Simulation summary

Crystal & Symmetry & System & experiment & Theory & Result \\
\hline
TiNi6Al6 & Immm & - & - & r²SCAN & mean Ti Bader volume 11.6 Å³; mean Ni Bader volume 17.4 Å³; mean Al Bader volume 8.2 Å³ \\
monoclinic zinc diarsenide & - & structure relaxed at the r²SCAN level & band gap 0.9 eV (298 K) & LC-ωPBE & computed E_gap 5.12 eV \\
tetragonal NiPt2Fe & P4/mmm & shear strain of +2.25% between the [110] and [001] directions & - & MACE-MPA-0 (machine-learned potential) & strain energy per atom 2.471 meV atom⁻¹; shearing stress 2.559 GPa \\
orthorhombic SrNa4Br6 & Cmcm & - & - & r2SCAN+rVV10 shifted to the HSE06 gap & static index of refraction (electronic only) 1.74; high-frequency dielectric constant 3.01; refractive index n (λ = 589 nm) 1.77; zero-frequency electronic birefringence Δn(0) 0.013; double refraction for 589 nm light 0.013; Abbe's number 36 \\